Calculated properties

* Ga4Sc2Ca4O13 (space group #121): PBEsol transverse speed of sound in a polycrystal 2.650 km/s, elastic Debye temperature 350.8 K
* Sr2Hf3O8 (space group C2/m): PBEsol transverse speed of sound in a polycrystal 2.644 km/s, elastic Debye temperature 357.6 K
* GdPdAl (space group P-62m): r2SCAN transverse speed of sound in a polycrystal 2.114 km/s, elastic Debye temperature 259.5 K
* CdPbSSe (space group #12): PBEsol transverse speed of sound in a polycrystal 1.841 km/s, elastic Debye temperature 213.2 K
* BaAl2ZrO6 (space group P21/c): PBEsol transverse speed of sound in a polycrystal 3.841 km/s, elastic Debye temperature 533.5 K
* CsH2As (space group C2): LDA transverse speed of sound in a polycrystal 1.688 km/s, elastic Debye temperature 204.0 K
* KRbGeF6 (space group #156): r²SCAN+D3(BJ) transverse speed of sound in a polycrystal 2.162 km/s, elastic Debye temperature 294.0 K
* Fe6BSi2 (space group #189): r2SCAN transverse speed of sound in a polycrystal 3.881 km/s, elastic Debye temperature 584.2 K
* ZnHgSe2 (space group #8), Cm site ordering, fraction of unlike pairs = 54%: Stillinger-Weber (force field) transverse speed of sound in a polycrystal 1.811 km/s, elastic Debye temperature 205.9 K